First-principles data

Calculations on MgTaN2 (I41/amd) with r2SCAN yield a ΔHf of -1.29 eV per atom.
Calculations on Ca2Rh2Sn (Immm) with r2SCAN yield a bare Drude plasma energy of 4.60 eV, a minimum principal-axis bare plasma energy ħω_p,min of 3.27 eV, a lowest plasmon energy of 11.16 eV, a solar energy absorption of an opaque layer of 45 %, a daylight transmittance of a 10 nm film of 34 % and a spectral width of the hyperbolic regime of 0.00 eV.
Calculations on the L12 MnPt3(100) surface (terminated by MnPt over 2 Pt) with r2SCAN yield a WF of 4.84 eV.
With rVV10, we obtain for a sheet of Hf4NbS10 (C2/m) (2 layers) a WF of 5.57 eV.